DFT results

## orthorhombic Mg3MoN4 (Pmn2_1), Mg_Mo
DD-RSH-CAM results
(+3/+2) CTL above the VBM: 1.50 eV
(+3/+2) CTL below the CBM: 3.61 eV
(+2/+1) CTL above the VBM: 2.17 eV
(+2/+1) CTL below the CBM: 2.94 eV
(-1/-3) CTL above the VBM: 3.31 eV
(-1/-3) CTL below the CBM: 1.80 eV

## WO(P2O7) (C2/m), F on O's site, site 4i at 0.01 0 0.76
r2SCAN+rVV10 with HSE06 band edges results
remark: further charges may be stable; Its formation energy is below zero at every Fermi level, so either the crystal takes up this defect in bulk, or a competing phase that would limit it isn't listed
(+1/0) CTL above the VBM: 2.51 eV
(+1/0) CTL below the CBM: 1.08 eV

## GeSe2 (Fdd2), V on Ge's site, site 16b at 0.12 0.14 -0.02
r2SCAN+rVV10 with HSE06 band edges results
(+1/0) CTL above the VBM: 0.56 eV
(+1/0) CTL below the CBM: 1.92 eV
(0/-1) CTL above the VBM: 1.60 eV
(0/-1) CTL below the CBM: 0.88 eV

## rhombohedral NdGa3(BO3)4 (R32), Si_Ga
DD-RSH-CAM results
remark: 4f levels left out
(+1/-1) CTL above the VBM: 6.93 eV
(+1/-1) CTL below the CBM: 1.60 eV

## CaF2 (Fm-3m), Na on Ca's site next to interstitial H
PBE0 results
(+1/0) CTL above the VBM: 1.15 eV
(0/-2) CTL above the VBM: 7.14 eV

## orthorhombic SrCuScS3 (Cmcm), F_S, Wyckoff site 8f, x = 0, y = 0.37, z = 0.56
r2SCAN with HSE06 band edges results
(+1/0) CTL above the VBM: 1.85 eV
(+1/0) CTL below the CBM: 0.03 eV

## beta-Ga2O3, (Be_Ga + F_O) complex
hybrid DFT (HSE06) results
(+1/0) CTL above the VBM: 0.46 eV
(+1/0) CTL below the CBM: 3.72 eV

## orthorhombic perovskite CaHfS3, Hf_Ca
DD-RSH-CAM results
(+2/+1) CTL above the VBM: 2.36 eV
(+2/+1) CTL below the CBM: 0.21 eV
(+1/0) CTL above the VBM: 2.37 eV
(+1/0) CTL below the CBM: 0.21 eV